Simulation summary

At the PBEsol level, HfRu3Nb2N6 (P3m1) shows a volume of the conventional unit cell (12 atoms) of 123.1 Å³.

According to r2SCAN, Ag5Ge2O6 (P-31m) has a volume of the conventional unit cell of 162.0 Å³ and a number of formula units Z of 1.

At the r2SCAN level, Cs$_{8}$Cd$_{7}$In$_{8}$WF$_{48}$ (Cm) shows a cell volume of 2599 Å³ and a number of formula units Z of 2.

At the rev-vdW-DF2 level, TbN (Fm-3m) shows a unit cell volume (8 atoms) of 118.9 Å³ and a volume per atom of 14.86 Å³.